Calculated properties

* strontia [R3m, rhombohedral]: r²SCAN net magnetic moment 0.00 μB per formula unit
* PtCo5Si3 [Amm2, orthorhombic]: LDA (remark: another spin order may be lower) net magnetic moment 3.25 μB per formula unit
* NaBa3SiSb [P2_1/m, monoclinic]: r2SCAN+rVV10 net magnetic moment 0.00 μB per formula unit
* nevskite (bismuth monoselenide) [P-3m1, trigonal]: r2SCAN+rVV10 net magnetic moment 0.00 μB per formula unit